Calculated properties

GGA-PBEsol gives Rb2GeSnIBr5 (Pmmm) a volume of the conventional unit cell (10 atoms) of 362.8 Å³.

r²SCAN gives CaAg6Ga2 (P4/mmm, #123) a cell volume V of 170.5 Å³ and a number of formula units Z of 1.

GGA-PBEsol predicts that TaAlCo6 (P-6m2, #187) has a unit cell volume of 90.80 Å³, a number of atoms in the cell of 8 and a volume per atom of 11.35 Å³.

PET-OMAD-S (machine-learned potential) gives ordered In0.75Ga0.25P0.25As0.75 (Pmm2, #25) a unit cell volume (8 atoms) of 208.7 Å³.

r²SCAN gives ordered PbTe0.5S0.5 (Fmmm, #69) a cell volume V (32 atoms) of 933.0 Å³ and a volume per atom of 29.16 Å³.

GGA-PBEsol gives ordered Zr0.75Hf0.25Se2 (R-3m, #166) a conventional cell volume (hexagonal axes, 36 atoms) of 761.3 Å³.

r2SCAN+rVV10 gives CoCu2Be2 (I4/mmm, #139) a unit-cell volume of 94.00 Å³ and a number of formula units Z of 2.

r²SCAN gives Y2BiS2 (I4/mmm, #139) a volume of the unit cell of 282.7 Å³, a number of formula units Z of 2 and a volume per atom of 28.27 Å³.

r2SCAN+rVV10 predicts that BiAlS3 (C2/m, #12) has a cell volume V (Z = 4) of 488.0 Å³.

HSE gives WRu3Si2 (P4/mmm, #123) a conventional cell volume of 77.51 Å³, a number of atoms in the cell of 6 and a volume per atom of 12.92 Å³.

MACE-MPA-0+D3(BJ) (machine-learned potential) gives ordered W0.75Mo0.25Se1.25Te0.75 (Pm, #6) a unit cell volume (12 atoms) of 264.7 Å³.

SevenNet-0 (machine-learned potential) predicts that Ir4NbV3 (I4/mmm, #139) has a volume of the unit cell (16 atoms) of 233.6 Å³.